DFT results

Task: estimate the r²SCAN result for InAgTm2 (P4/mmm, #123).
Answer: unit-cell volume 95.72 Å³ and number of atoms in the cell 4

Task: estimate the r²SCAN result for Fe3GeTe2 (P63/mmc, #194).
Answer: unit cell volume (12 atoms) 243.2 Å³ and volume per atom 20.27 Å³

Q: What does HSE06 give for PdB3 (P-6m2)?
A: The volume of the unit cell (Z = 1) is 34.32 Å³.

Task: estimate the r²SCAN result for Li6Mn2O5 (P-1).
Answer: cell volume 129.1 Å³ and number of atoms in the cell 13

Q: What does PBE give for NiKH3 (Pm-3m, #221)?
A: The conventional cell volume is 48.40 Å³, the number of atoms in the cell is 5 and the volume per atom is 9.680 Å³.

Task: estimate the MACE-MPA-0 (machine-learned potential) result for Sn4Mg4TeSSe6 (Cm, #8).
Answer: cell volume 924.9 Å³ and number of formula units Z 2

Q: What does MACE-MPA-0 (machine-learned potential) give for ScMn4Al8 (I4/mmm)?
A: The cell volume is 379.9 Å³, the number of atoms in the cell is 26 and the volume per atom is 14.61 Å³.

Q: What does PBE give for Al5Sb4Bi (I-4m2, #119)?
A: The unit cell volume (20 atoms) is 614.8 Å³.

Q: What does r²SCAN give for Hg2PdK3 (Pnma, #62)?
A: The cell volume (24 atoms) is 864.7 Å³ and the volume per atom is 36.03 Å³.

Task: estimate the r²SCAN result for Bi2GeTeO8 (P-1, #2).
Answer: unit cell volume (12 atoms) 147.2 Å³ and volume per atom 12.27 Å³

Task: estimate the PET-OMat-S (machine-learned potential) result for Hf3P2SeS2 (Amm2, #38).
Answer: unit cell volume (Z = 2) 320.5 Å³

Q: What does r2SCAN+rVV10 give for Ag6(SO4)(SeO4)F2 (F-43m)?
A: The volume of the conventional unit cell is 1011 Å³ and the number of formula units Z is 4.

Q: What does MEAM (force field) give for Ni7Mn (Im-3m, #229)?
A: The volume of the unit cell (Z = 2) is 177.5 Å³.

Task: estimate the EAM (force field) result for PtCo (P4/nmm, #129).
Answer: unit-cell volume (Z = 2) 51.68 Å³

Task: estimate the PBE+U result for TbGdPt2Si4 (Immm).
Answer: conventional cell volume (32 atoms) 586.6 Å³ and volume per atom 18.33 Å³

Task: estimate the PBEsol result for GaCuSTe (I212121, #24).
Answer: unit cell volume 356.3 Å³, number of formula units Z 4 and volume per atom 22.27 Å³

Task: estimate the LAK result for PtNi5Sn2 (I4/mmm).
Answer: volume of the unit cell (16 atoms) 221.6 Å³

Task: estimate the PET-OMat-S (machine-learned potential) result for Zr3SiO8 (P2/m).
Answer: cell volume V (12 atoms) 141.8 Å³

Q: What does r2SCAN+rVV10 give for Ge3SSe5 (P3m1, #156)?
A: The cell volume V (Z = 1) is 201.9 Å³.

Q: What does vdW-DF3-opt2 give for C-type Sc2O3?
A: The cell volume V (Z = 16) is 948.8 Å³.

Task: estimate the r²SCAN result for GaCuSi2O6 (R32, #155).
Answer: unit cell volume (hexagonal axes, 30 atoms) 251.6 Å³ and volume per atom 8.387 Å³

Q: What does PBEsol give for TlAuSc2 (P4/mmm, #123)?
A: The volume of the conventional unit cell (Z = 1) is 82.64 Å³.

Q: What does PET-OMAD-S (machine-learned potential) give for Nb2Ti2CN3 (P4mm, #99)?
A: The unit cell volume (Z = 1) is 80.86 Å³.

Q: What does PBE+D3(BJ) give for AlN (F-43m)?
A: The volume of the conventional unit cell (8 atoms) is 83.98 Å³ and the volume per atom is 10.50 Å³.

Q: What does r2SCAN+rVV10 give for MgLi2GeTe4 (I-4, #82)?
A: The conventional cell volume is 494.6 Å³ and the number of atoms in the cell is 16.

Q: What does PBEsol give for Ni3Mn (P63/mmc, #194)?
A: The cell volume V (Z = 2) is 85.94 Å³ and the volume per atom is 10.74 Å³.

Q: What does r²SCAN give for SnRh6Mo (P4/mmm, #123)?
A: The volume of the conventional unit cell (8 atoms) is 116.4 Å³ and the volume per atom is 14.55 Å³.

Q: What does r2SCAN0 give for Li2SiF6 (P312)?
A: The unit cell volume (Z = 1) is 85.59 Å³.

Q: What does r²SCAN give for TiRu3Al5 (Imm2)?
A: The unit cell volume is 300.9 Å³, the number of atoms in the cell is 18 and the volume per atom is 16.72 Å³.

Q: What does HISS give for CuSrO2 (Cmcm, #63)?
A: The unit cell volume is 219.6 Å³ and the number of formula units Z is 4.

Q: What does r²SCAN give for Au3Rb2KCs3Br3 (Cm, #8)?
A: The cell volume V is 1061 Å³ and the number of atoms in the cell is 24.

Q: What does r2SCAN+rVV10 give for HfGe2F8 (P-1, #2)?
A: The unit cell volume (11 atoms) is 159.1 Å³.